Computed values

| formula | space group | theory | remark | result |
|---|---|---|---|---|
| In2B2SbP3 | Fmm2 | DFT (PBEsol) | - | cell volume V (32 atoms) 611.7 Å³; volume per atom 19.12 Å³ |
| LiBeAs | P4/nmm | WC | - | cell volume V (6 atoms) 85.42 Å³ |
| gallium oxide (Ga₂O₃) | Pnma | r2SCAN meta-GGA | doubtful: a label or description may not fit the structure that was computed | cell volume V (20 atoms) 233.5 Å³; volume per atom 11.67 Å³ |
| ErPdGe | P-62m | DFT (PBE) | - | cell volume V (9 atoms) 172.2 Å³ |
| AsCdSb | R3m | PET-OMat-S (machine-learned potential) | - | cell volume V (hexagonal axes) 239.0 Å³; number of atoms in the cell 9 |
| intermetallic Sr₂PdGa₅ | Cmcm | r2SCAN meta-GGA | - | cell volume V 696.3 Å³; number of formula units Z 4 |
| lithium barium niobium nitride Li₃Ba₂NbN₄ | Pnnm | HSE06 hybrid DFT | - | cell volume V (40 atoms) 706.0 Å³ |
| Li2PdH4 | I4/mmm | r²SCAN+rVV10 | - | cell volume V 129.1 Å³; number of atoms in the cell 14 |